tetragonal Cu2CoNi (space group I-4m2)
functional: PET-OMat-S (machine-learned potential)
unit cell volume (8 atoms): 90.26 Å³
volume per atom: 11.28 Å³

monoclinic K2NbVO6 (space group Cm)
functional: r²SCAN
unit cell volume (Z = 2): 270.2 Å³

Sn3Si5 (space group C2/c)
functional: GFN1-xTB (tight binding)
cell volume (32 atoms): 817.0 Å³

rhombohedral NaKF2 (space group R-3m)
functional: DFT-LDA
cell volume (hexagonal axes): 169.9 Å³
number of formula units Z: 3
volume per atom: 14.16 Å³

tetragonal ScMn2Al4 (space group I4/mmm)
functional: r2SCAN+rVV10
unit cell volume: 216.0 Å³
number of atoms in the cell: 14

tetragonal Ba2BiNbO6 (space group P4/mmm)
functional: GGA-PBE
cell volume V (10 atoms): 165.3 Å³
volume per atom: 16.53 Å³

WZ aluminum arsenide
functional: MACE-MPA-0 (machine-learned potential)
conventional cell volume: 94.04 Å³
number of formula units Z: 2

SrZn2P2 (space group P-3m1)
functional: MACE-MPA-0 (machine-learned potential)
conventional cell volume: 104.8 Å³
number of formula units Z: 1

monoclinic Pr2Nd3PuN6 (space group C2/m)
functional: r²SCAN
unit cell volume (Z = 2): 406.1 Å³

orthorhombic CrFe3Ge8 (space group C222)
functional: SevenNet-0 (machine-learned potential)
remark: doubtful: it relaxed to a cell whose proportions differ from the given one's by over 8%
unit cell volume (Z = 2): 355.4 Å³

NiVN2Br2 (space group P-6m2)
functional: rev-vdW-DF2
cell volume V: 98.06 Å³
number of formula units Z: 1
volume per atom: 16.34 Å³

tetragonal Cs2Sr2PBi (space group P4mm)
functional: vdW-DF3-opt1
conventional cell volume: 252.7 Å³
number of atoms in the cell: 6

monoclinic BiSb3S2Se4 (space group Pm)
functional: PET-OMat-S+D3(BJ) (machine-learned potential)
cell volume (Z = 1): 260.9 Å³

tetragonal Na2MnF4 (space group I4/mmm)
functional: DFT-LDA
volume of the unit cell (Z = 2): 188.8 Å³

SbNbS4 (space group Cmmm)
functional: DFT-LDA
cell volume V (Z = 2): 264.0 Å³

B1 scandium arsenide
functional: PW91
conventional cell volume (8 atoms): 164.8 Å³